{"compound": "Zr2ZnN (zirconium zinc nitride)", "space_group": "P63/mmc", "method": "r2SCAN meta-GGA", "shear modulus [GPa]": 81.1, "Young's modulus [GPa]": 203, "Poisson ratio": 0.25, "density [g/cm³]": 6.67, "hydrostatic bulk modulus [GPa]": 136, "universal anisotropy index": 0.14}
{"compound": "C11H9AgClN3S", "space_group": "P-1", "method": "r2SCAN+rVV10", "electron density of states mass [m_e]": 11, "effective density of conduction states at 300 K [per cm³]": 8.7e+20, "distance to the next conduction band [eV]": 0.01, "hole mass [m_e]": 13, "hole density of states mass [m_e]": 9.1, "effective density of valence states at 300 K [per cm³]": 6.9e+20}
{"compound": "Ag2AuGeSe4", "space_group": "I-4", "method": "r2SCAN+rVV10", "resistivity times mean free path along worst axis [×10⁻¹⁶ Ω m²]": 30.4}
{"compound": "RaAu2SnS4 (radium gold tin sulfide)", "space_group": "I222", "method": "TASK", "calculated excess of the least direct gap over the band gap in TASK [eV]": 0.03}
{"compound": "Li6NBr2Cl", "space_group": "I4/m", "method": "r2SCAN meta-GGA", "quadrupole coupling size (Br) [MHz]": 34.6, "highest NQR line (Br) [MHz]": 17.3, "field gradient Vzz (Cl) [×10²¹ V/m²]": -0.067, "field gradient's asymmetry (Cl)": 0.00, "quadrupole coupling size (Cl) [MHz]": 0.132, "highest NQR line (Cl) [MHz]": 0.066}
{"compound": "intermetallic Zr2AgIn", "space_group": "I4/mmm", "method": "r2SCAN meta-GGA", "mean interband ε2 from 800 to 2500 nm": 26}
{"compound": "BaSrLa2Se4 (barium strontium lanthanum selenide)", "space_group": "P2/m", "method": "r2SCAN+rVV10", "nearest neighbours (La–Se) [Å]": 3.03, "nearest neighbours (Sr–Se) [Å]": 3.14, "nearest neighbours (Ba–Se) [Å]": 3.20}
{"compound": "pre-perovskite PbTiO3", "space_group": "I4/m", "system": "Ti vacancy, in the growth that favours it most", "method": "r2SCAN with HSE06 band edges", "formation energy with Fermi level at valence band top (charge +2) [eV]": 2.40, "formation energy with Fermi level at valence band top (charge +1) [eV]": 3.31, "formation energy with Fermi level at valence band top (charge 0) [eV]": 3.59, "formation energy with Fermi level at valence band top (charge -1) [eV]": 5.21, "formation energy with Fermi level at valence band top (charge -2) [eV]": 6.21, "formation energy with Fermi level at valence band top (charge -4) [eV]": 10.18}
{"compound": "In5GaP6", "space_group": "C2", "system": "(100) surface, 6.2 Å film", "method": "r2SCAN+D3(BJ)", "surface electron affinity [eV]": 4.36}
{"compound": "LiAg3Ru2O6 (lithium silver ruthenium oxide)", "space_group": "C2/m", "method": "r2SCAN meta-GGA", "bulk modulus [GPa]": 122}
{"compound": "brookite titanium(IV) oxide", "space_group": "Pbca", "system": "interstitial H, growth conditions giving the lowest defect formation energy", "method": "r2SCAN with HSE06 band edges", "remark": "further charges may be stable", "formation energy with Fermi level at valence band top (charge +1) [eV]": -2.25, "formation energy with Fermi level at valence band top (charge -1) [eV]": 5.97}
{"compound": "RbPd2F5 (rubidium palladium fluoride)", "space_group": "Imma", "system": "300 K", "method": "r2SCAN meta-GGA", "frequency below which heat is carried (50%) [cm-1]": 56, "frequency below which heat is carried (90%) [cm-1]": 308}
{"compound": "lanthanum monoxide (LaO)", "space_group": "P63/m", "method": "r2SCAN+rVV10", "interband ε2 (0.5 eV)": 15, "interband ε2 (0.75 eV)": 7.2, "interband ε2 (1 eV)": 9.7, "interband ε2 (1.25 eV)": 14, "interband ε2 (1.5 eV)": 14, "interband ε2 (2 eV)": 6.4}
{"compound": "FeNi3S4 (iron nickel sulfide)", "space_group": "P-43m", "system": "+3% isotropic strain within the (001) plane", "method": "DFT-LDA", "density of states within about 0.2 eV of the Fermi level [states/eV per atom]": 0.602, "spin polarisation near the Fermi level [%]": 40.11, "largest spin moment on one atom [μB]": 0.752}
{"compound": "Cs2K3TlCl6 (cesium potassium thallium chloride)", "space_group": "C2/m", "method": "r2SCAN+rVV10", "mean Bader charge (Cs) [e]": 0.84, "mean Bader charge (K) [e]": 0.85, "mean Bader charge (Tl) [e]": 0.73, "mean Bader charge (Cl) [e]": -0.83}
{"compound": "delta-niobium dihydride", "method": "r2SCAN meta-GGA", "strongest Raman line [cm-1]": 1294}